formula & space group & case & method & remark & result & experiment \\
\hline
Sc$_3$GaAlN$_5$ & R3m & uniaxially strained by -1.5% along [0001] & r2SCAN & - & atomic volume 13 Å3/atom & - \\
zinc-blende GaN & - & N-on-Ga antisite (N$_\text{Ga}$) & r²SCAN with HSE06 band edges & - & zero-phonon line for electron capture in charge state +1 1.51 eV; lattice relaxation energy for electron capture by the +1 charge state 0.97 eV; mean phonon energy E$_{ph}$ for capture of an electron by the +1 charge state 44 meV; S (Huang–Rhys, lower bound) for e⁻ capture at q = +1 22.1; classical barrier for electron capture by multiphonon emission at a center of charge +1 0.07 eV & - \\
Cd$_2$Sn$_2$STe$_3$ & Pmmm & - & r2SCAN & - & average DOS within approximately ±0.2 eV of the Fermi level 0.180 states/eV per atom & - \\
PuVO$_5$ & C2/c & - & r²SCAN+U & - & formation energy from the elements -2.6 eV/atom & - \\
TeSe2 & R-3m & O on Se's site, in the growth that favours it most & r²SCAN+rVV10 with HSE06 band edges & - & defect formation energy ΔH$_D$,q (q = +2, E$_F$ = E$_V$) 1.41 eV; defect formation energy ΔH$_D$,q (q = 0, E$_F$ = E$_V$) 0.73 eV; defect formation energy ΔH$_D$,q (q = -1, E$_F$ = E$_V$) 1.59 eV; defect formation energy ΔH$_D$,q (q = -2, E$_F$ = E$_V$) 2.20 eV & - \\
YFePoO$_6$ & P$\bar{3}$1c & - & r²SCAN+U & - & electric field gradient V$_{zz}$ at O 10.7 ×10²¹ V/m²; O-site field-gradient asymmetry parameter 0.58; magnitude of the O quadrupole coupling constant 6.60 MHz; O NQR frequency ν$_{NQR}$ (highest line) 1.87 MHz & - \\
Rb$_2$PbHg$_2$Te$_4$ & C2/m & - & r²SCAN+rVV10 & - & energy above the convex hull 6 meV atom⁻¹; E$_{coh}$ 2.46 eV/atom; mass per unit volume 6.58 g cm⁻³; DFT+SOC formation energy -0.637 eV/atom & - \\
Na$_3$ScSb$_2$Te$_6$ & C2/m & - & r²SCAN+rVV10 shifted to the HSE06 gap & - & calculated absorption threshold measured from the band-gap energy 0.22 eV; photon energy at which the direct absorption coefficient reaches 10 μm⁻¹ 1.86 eV; α$_{dir}$(589 nm) 51 per μm; ideal solar cell efficiency η (thickness L = 0.5 μm, direct absorption) 23.1 % & - \\
Mg$_2$AsP$_7$ & P1 & - & PBEsol & - & modulus of rigidity (Hill average) 35.30 GPa; Hill-averaged Young's modulus 88.44 GPa; highest Γ-point phonon frequency of the simulation cell 470.5 cm-1; energy of mixing ΔE$_{mix}$ (reference states: MgP$_4$ and MgAs$_4$, both in space group P21/c) 10.58 meV atom⁻¹; polycrystalline Poisson's ratio ν (Hill average) 0.253; polycrystalline longitudinal sound velocity 6.110 km/s & - \\
FeCoIrZn & F-43m & - & r2SCAN & - & L* value 84; redness (a*) -5; b* (CIELAB color) 4; CIELAB chroma C* 7 & - \\
Be0.933V0.067Se & F-43m & random alloy & r2SCAN & - & alloy mixing energy E$_{mix}$ 27.3 meV atom⁻¹; solid-solution interaction parameter W 0.876 eV per shared site; net spin magnetic moment per atom 0.10 μB per atom; mass per unit volume 4.26 g cm⁻³; volume in excess of the Vegard's law prediction 0.5 % & - \\
SrScRh2 & P4/mmm & - & r2SCAN & - & atomic volume 20 Å3/atom & - \\
V$_{10}$In$_6$C & P$\bar{3}$1m & - & r2SCAN & - & atomic volume 17 Å3/atom & - \\
BaNi4O8 & R-3m & - & r2SCAN & - & average DOS within approximately ±0.4 eV of the Fermi level 0.390 states/eV per atom; spin polarization near E$_F$ 13.74 %; maximum local spin moment 1.649 Bohr magnetons & - \\
HfZrBiAs & P$\bar{6}$m2 & - & r2SCAN & - & reflectance dip wavelength 670 nm; reflectance at the dip 44 % & - \\
cubic ZrC & - & - & r2SCAN & - & pressure coefficient of the highest-frequency mode 3.9 cm-1/GPa; mode gamma of the highest-energy phonon 2.22; minimum of −∂ln ω$_i$/∂ln V over modes with ω$_i$ ≥ 50 cm-1 2.22; B 230 GPa & bulk modulus = 223.1 GPa (rock salt, single crystal, from stiffness constants) \\
Sr$_{21}$In$_8$Pb$_7$ & Fm$\bar{3}$m & - & r2SCAN & - & single-crystal elastic constant C11 48.0 GPa; single-crystal elastic constant C12 20.2 GPa; single-crystal elastic constant C44 19.8 GPa & - \\
eta2-AlCu & - & +0.75% (001) biaxial strain & EAM (force field) & - & strain energy 1.218 meV atom⁻¹; mean in-plane normal stress in the tension-positive convention 1.991 GPa & - \\
Li3CeY2S6 & C2/m & - & r2SCAN & - & CBM effective mass 0.61 m_0 & - \\
C$_{10}$H$_9$N$_3$O$_2$S & P$\bar{1}$ & - & HSE06 & - & calculated direct band gap 3.97 eV; calculated band-gap energy (incl. SOC) 3.88 eV & - \\
Cu4Co3AlO8 & P2/m & - & Meep, on r²SCAN+U with the gap of HSE06 & - & wire-grid extinction ratio (ER) at λ = 248 nm 49.3 dB; optical transmission through the wire-grid polarizer (WGP) at 248 nm 41 % & - \\
La$_5$Pt$_2$As & I4/mcm & - & r2SCAN & - & resistivity × MFP, worst axis 60.8 ×10⁻¹⁶ Ω m² & - \\
BiZnF$_7$ & Imma & - & r²SCAN+rVV10 & - & formation energy from the elements -2.2 eV/atom & - \\
Li$_4$TaNb$_3$O$_{12}$ & R3 & W at the Ta position (W$_\text{Ta}$) & HSE06 & further charges may be stable & PL FWHM (300 K, hole capture, initial charge 0) 0.70 eV & - \\